Calculated properties

Crystal	Symmetry	Theory	Remark	Result
CdSiO3	R-3	r2SCAN	-	unit cell volume (hexagonal axes) 310.2 Å³; number of formula units Z 6
CaAg$_2$O$_4$	I4$_1$/a	r2SCAN	-	unit cell volume 354.8 Å³; number of atoms in the cell 28
NaCdCl$_3$	Pm$\bar{3}$m	PBEsol	-	unit cell volume 135.4 Å³; number of atoms in the cell 5
Rh$_4$Cu$_3$Ag$_2$	Imm2	PBEsol	-	unit cell volume 244.1 Å³; number of formula units Z 2
Au$_6$GaSb	Pmm2	PET-OMAD-S (machine-learned potential)	doubtful: it relaxed to a cell whose proportions differ from the given one's by over 8%	unit cell volume (Z = 1) 142.5 Å³; volume per atom 17.81 Å³
4H diamond (carbon)	P6$_3$/mmc	LDA	-	unit cell volume (8 atoms) 45.03 Å³
Cu2C3S3	P-1	r2SCAN	-	unit cell volume 236.7 Å³; number of atoms in the cell 16
CaGaSn	P6$_3$/mmc	PET-MAD-S 1.6 (machine-learned potential)	-	unit cell volume (Z = 4) 306.4 Å³; volume per atom 25.54 Å³